Simulation summary

USb₂O₆ [C2/m, #12] by r²SCAN+rVV10 → valence band DOS mass 1.1 m0, NV (300 K) 2.8e+19 cm⁻³, energy spacing of the two uppermost valence bands 1.18 eV
C₁₀H₂₄BrN₂NaO₅ [C2, #5] by r²SCAN+rVV10 → valence band DOS mass 17 m0, NV (300 K) 1.7e+21 cm⁻³, energy spacing of the two uppermost valence bands 0.00 eV